Calculated properties

Nb4MoRu [P4/mmm, tetragonal] | r2SCAN | DOS(EF): 0.48 per eV per atom
MoCr3 [Fm-3m, cubic] | r2SCAN | DOS(EF): 0.22 per eV per atom
RhPt12Sn3 [P4/mmm, tetragonal] | r2SCAN | DOS(EF): 0.74 per eV per atom
LaY3Rh4 [R-3m, rhombohedral] | r2SCAN | DOS(EF): 0.62 per eV per atom
Sr2Pd6GaSn [C2/m, monoclinic] | r2SCAN | DOS(EF): 0.33 per eV per atom
Cu2AgAu [P4/mmm, tetragonal] | r2SCAN | DOS(EF): 0.27 per eV per atom
ZrCo2Sn2 [Pmmn, orthorhombic] | r2SCAN | DOS(EF): 0.33 per eV per atom
CeAu2Cl6 [C2/c, monoclinic] | r2SCAN+rVV10 | DOS(EF): 0.47 per eV per atom
Ti4AuGeN2 [P-6m2, hexagonal] | r2SCAN | DOS(EF): 0.43 per eV per atom
Ca4AlP [P2/c] | r2SCAN | DOS(EF): 0.31 per eV per atom
ZrTi2C3 [P-3m1, trigonal] | r2SCAN | DOS(EF): 0.13 per eV per atom
Ag4Zn3Al2 [P-1, triclinic] | r2SCAN | DOS(EF): 0.21 per eV per atom
Sr2RhPtSn4 [Amm2, orthorhombic] | r2SCAN | DOS(EF): 0.37 per eV per atom
ScMgAg3 [Cmcm, orthorhombic] | r2SCAN | DOS(EF): 0.51 per eV per atom
IrPtIn2 [P4/mmm, tetragonal] | r2SCAN | DOS(EF): 0.23 per eV per atom
PtAlO2 [R-3m, rhombohedral] | r2SCAN | DOS(EF): 0.12 per eV per atom
BaRhZn4 [Pmma, orthorhombic] | r2SCAN | DOS(EF): 0.50 per eV per atom
Ag7Au2In2Sn [Imm2, orthorhombic] | r2SCAN | DOS(EF): 0.25 per eV per atom
Sc3RhPd2 [P4/mmm, tetragonal] | r2SCAN | DOS(EF): 0.54 per eV per atom
HfZr3BN3 [Pm-3m, cubic] | r2SCAN | DOS(EF): 0.29 per eV per atom
HfCo6P4 [P-6m2, hexagonal] | r2SCAN | DOS(EF): 0.29 per eV per atom
Sr3Mg8Zn3 [Immm] | r2SCAN | DOS(EF): 0.51 per eV per atom
Ca4AuZn3 [Pmm2] | r2SCAN | DOS(EF): 0.68 per eV per atom
CaLaNi [Cmcm, orthorhombic] | r2SCAN | DOS(EF): 0.85 per eV per atom
Zr2CSe [R-3m, rhombohedral] | r2SCAN | DOS(EF): 0.26 per eV per atom
La2Pd3CuZn4 [P-4m2, tetragonal] | r2SCAN | DOS(EF): 0.54 per eV per atom
Y3AuIn3Ge2 [P-62m, hexagonal] | r2SCAN | DOS(EF): 0.55 per eV per atom
Ta5Nb4Pd [P4/mmm] | r2SCAN | DOS(EF): 1.03 per eV per atom
Ca3In2Ga2 [C2/m] | r2SCAN | DOS(EF): 0.34 per eV per atom
Y2Zn6Sn3 [P-62m, hexagonal] | r2SCAN | DOS(EF): 0.20 per eV per atom
BaPt6B4 [P-3m1, trigonal] | r2SCAN | DOS(EF): 0.28 per eV per atom
La6RhPt5 [C2/m, monoclinic] | r2SCAN | DOS(EF): 0.47 per eV per atom